Simulation summary

V4WMn5 in P4/mmm was studied in r2SCAN, where its μ_0M equals 0.22 T and its degree of spin polarisation at the Fermi energy equals 39 %. Within r2SCAN, τ-B6Co21Ti2 is found to have a μ_0M of 1.06 T and a degree of spin polarisation at the Fermi energy of -47 %. Within r²SCAN+rVV10, Mn2Se6SnTl2 in C2/m, no. 12 is found to have a μ_0M of 0.33 T and a degree of spin polarisation at the Fermi energy of 96 %. Within r2SCAN, AuCNi3 in Pm-3m, no. 221 is found to have a μ_0M of 0.19 T and a degree of spin polarisation at the Fermi energy of 31 %. Within r2SCAN, ScZrCo2 in P4/mmm is found to have a μ_0M of 0.22 T and a degree of spin polarisation at the Fermi energy of 53 %. Sb5SnY8 in I-4, no. 82 was studied in r²SCAN+rVV10, where its μ_0M equals 0.14 T and its degree of spin polarisation at the Fermi energy equals 51 %. AuNpRbS3 in Cmcm, no. 63 was studied in r²SCAN+rVV10, where its μ_0M equals 0.23 T. Ni3Sc8 in C2/m, no. 12 was studied in r2SCAN, where its μ_0M equals 0.029 T and its degree of spin polarisation at the Fermi energy equals 21 %.